DFT results

The (100) surface of HfTi2Si2 (P4/mbm) (3.4 Å film) was studied in PBEsol+DMFT, where its electronic heat capacity coefficient equals 23.725 mJ/(mol K²).
Within PBEsol+DMFT, V2MoO6 (P42/mnm) is found to have an electronic heat capacity coefficient of 28.071 mJ/(mol K²).
AuPdSn (No. 129) was studied in PBEsol+DMFT, where its electronic heat capacity coefficient equals 3.048 mJ/(mol K²).
PdSe2F (C2221) (+1% uniaxial strain along [100]) was studied in PBEsol+DMFT, where its electronic heat capacity coefficient equals 4.772 mJ/(mol K²).
MoZn12 (Im-3) was studied in PBEsol+DMFT, where its electronic heat capacity coefficient equals 8.35 mJ/(mol K²).
Within PBEsol+DMFT, NiWB2 (No. 6) is found to have an electronic heat capacity coefficient of 4.416 mJ/(mol K²).
V5Te2 (No. 139) was studied in PBEsol+DMFT, where its electronic heat capacity coefficient equals 25.144 mJ/(mol K²).
WTiSi2 (P21/m) was studied in PBEsol+DMFT, where its electronic heat capacity coefficient equals 4.612 mJ/(mol K²).
Co2NiAl5 (R-3m) (at 4.5 GPa) was studied in PBEsol+DMFT, where its electronic heat capacity coefficient equals 48.704 mJ/(mol K²).
Within PBEsol+DMFT, Hf2VSe4Te2 (No. 156) (on the lattice of Mo2VSe4Te2) is found to have an electronic heat capacity coefficient of 33.129 mJ/(mol K²).
AuCu2GaS4 (No. 5) was studied in PBEsol+DMFT (remark: doubtful: differences from other cells or methods may come from unequal k-meshes, smearings or other settings), where its electronic heat capacity coefficient equals 15.184 mJ/(mol K²).
Within PBEsol+DMFT, La2Ni4P3 (No. 119) (remark: doubtful: differences from other cells or methods may come from unequal k-meshes, smearings or other settings) is found to have an electronic heat capacity coefficient of 5.283 mJ/(mol K²).
Within PBEsol+DMFT, V2In (No. 139) is found to have an electronic heat capacity coefficient of 6.894 mJ/(mol K²).
Within PBEsol+DMFT, HfFeNiSi2 (No. 119) is found to have an electronic heat capacity coefficient of 10.960 mJ/(mol K²).
Within PBEsol+DMFT, AgCu2GaS4 (No. 42) (remark: doubtful: the k-mesh, or the interpolation on it, may be too coarse) is found to have an electronic heat capacity coefficient of 16.568 mJ/(mol K²).
Within PBEsol+DMFT, ordered Mg0.5Zn0.5Rh2Ga (No. 123) is found to have an electronic heat capacity coefficient of 3.052 mJ/(mol K²).
Within PBEsol+DMFT, NiCu3Al4 (No. 65) is found to have an electronic heat capacity coefficient of 4.280 mJ/(mol K²).
Within PBEsol+DMFT, W2MoPt (Pmmm) is found to have an electronic heat capacity coefficient of 7.432 mJ/(mol K²).
RhIn2 (No. 225) was studied in PBEsol+DMFT, where its electronic heat capacity coefficient equals 3.750 mJ/(mol K²).
NbSn2Te3SSe2 (No. 8) was studied in PBEsol+DMFT, where its electronic heat capacity coefficient equals 6.606 mJ/(mol K²).
SrNiGe3 (I4mm) was studied in PBEsol+DMFT, where its electronic heat capacity coefficient equals 4.600 mJ/(mol K²).
YNi2Si2 (I4/mmm) was studied in PBEsol+DMFT, where its electronic heat capacity coefficient equals 8.990 mJ/(mol K²).
L12 TiPt3 (No. 221) was studied in PBEsol+DMFT, where its electronic heat capacity coefficient equals 3.112 mJ/(mol K²).
Within PBEsol+DMFT, Ni6Te3Se (R3) (on the lattice of Pd6Te3Se) is found to have an electronic heat capacity coefficient of 23.93 mJ/(mol K²).